First-principles data

Tl₂PuCl₆ [C2/m, #12] | r2SCAN+rVV10 | effective density of valence states at 300 K: 5e+20 per cm³ | distance to the next valence band of its spin: 0.07 eV | distance to the valence top of the other spin: 0.50 eV
MgPtSe₂ [Immm, #71] | r2SCAN+rVV10 | exfoliation energy: 20.9 meV/Å² | exfoliation energy: 83 meV/atom | layer work function: 5.38 eV | layer thickness between outermost nuclei: 3.35 Å | layer spacing in the crystal: 5.72 Å
Mg₂ZrS₄ [Cmcm, #63] | DFT-r2SCAN | field gradient Vzz (Mg): -0.40 ×10²¹ V/m² | field gradient's asymmetry (Mg): 0.63 | quadrupole coupling size (Mg): 1.92 MHz | highest NQR line (Mg): 0.542 MHz | field gradient Vzz (Zr): -9.06 ×10²¹ V/m² | field gradient's asymmetry (Zr): 0.96
Sr₂AuAs [R-3m, #166] | DFT-PBEsol | mean electron effective mass: 0.20 m_e
La2SiO5 [C2/c], at 300 K | DFT-r2SCAN | lattice thermal conductivity: 1.8 W/(m K) | isotopically pure lattice thermal conductivity: 1.8 W/(m K) | lattice thermal conductivity in 100 nm grains: 1.5 W/(m K) | lattice thermal diffusivity: 0.89 mm²/s | isochoric heat capacity: 2.02 MJ/(m³ K) | heat capacity weighted anharmonic linewidth percent of frequency: 2.7
KGdGeSe4 [P21] | r2SCAN+rVV10 | mean electron effective mass: 1.20 m_e
V₆F₁₃ [P-1, #2] | r2SCAN+U | electron mass (along b): 11 m_e
Zr₃IrS [Cmcm, #63] | DFT-r2SCAN | unscreened plasma energy of free electrons: 3.25 eV | least unscreened plasma energy over polarisations: 2.38 eV | lowest plasmon: 17.75 eV | plasmonic quality −ε1/ε2 at 633 nm: 0.09 | sunlight absorbed by an opaque piece: 44 % | daylight through a 10 nm film: 25 %
C₄H₂N₂O₄ [P2₁2₁2₁, #19] | r2SCAN+rVV10 shifted to the HSE06 gap | refractive index at long wavelengths: 1.77 | electronic permittivity: 3.14 | refractive index at 589 nm: 1.82 | birefringence at long wavelengths: 0.213 | birefringence at 589 nm: 0.241 | Abbe number: 21
Y2ScNi2 [C2/m] | DFT-r2SCAN | elastic constant (C44): 31.4 GPa | elastic constant (C55): 22.1 GPa | elastic constant (C66): 34.9 GPa | elastic constant (C15): 1.9 GPa | elastic constant (C25): 2.6 GPa | elastic constant (C35): -5.2 GPa
LuSi [Cmcm] | DFT-r2SCAN | lowest optical phonon at the zone centre (negative if imaginary): 111.6 cm⁻¹
Ca₂ZnIn₅ [I4/mmm, #139] | DFT-r2SCAN | formation energy: -0.35 eV/atom